We ran r2SCAN on CuAgIn in No. 62 and found that its Im ε_inter at ħω = 3 eV is 8.1 and its Im ε_inter at ħω = 5 eV is 3.6.
We ran r2SCAN on η-carbide-type Ti3Cu3O and found that its Im ε_inter at ħω = 3 eV is 13 and its Im ε_inter at ħω = 5 eV is 8.6.
When Zr3Pd4 in No. 148 is calculated with r2SCAN, the Im ε_inter at ħω = 0.5 eV is 84, the Im ε_inter at ħω = 0.75 eV is 56, the Im ε_inter at ħω = 1 eV is 39, the Im ε_inter at ħω = 1.25 eV is 29, the Im ε_inter at ħω = 1.5 eV is 23 and the Im ε_inter at ħω = 2 eV is 14.
When ZrNbO4 in No. 109 is calculated with r2SCAN, the Im ε_inter at ħω = 3 eV is 0.26 and the Im ε_inter at ħω = 5 eV is 4.7.
When Ba3Au2Si4 in No. 12 is calculated with r2SCAN, the Im ε_inter at ħω = 3 eV is 11 and the Im ε_inter at ħω = 5 eV is 7.6.
When WCr5 in No. 65 is calculated with r2SCAN, the Im ε_inter at ħω = 0.5 eV is 16, the Im ε_inter at ħω = 0.75 eV is 11, the Im ε_inter at ħω = 1 eV is 15, the Im ε_inter at ħω = 1.25 eV is 19, the Im ε_inter at ħω = 1.5 eV is 24 and the Im ε_inter at ħω = 2 eV is 34.
We ran r2SCAN on ScMg2In in No. 63 and found that its Im ε_inter at ħω = 3 eV is 12 and its Im ε_inter at ħω = 5 eV is 5.9.
When VW3Cr2B4 in No. 38 is calculated with r2SCAN, the Im ε_inter at ħω = 3 eV is 17 and the Im ε_inter at ħω = 5 eV is 14.